First-principles data

compound & space group & theory & computed bandgap [eV] \\
\hline
orthorhombic Ti3MoCo2Si2Ge & Ima2 & HSE & 0.0 \\